According to r2SCAN, rhombohedral Ta6C3N (R3, rhombohedral) has a volume of 12.7 Å³/atom.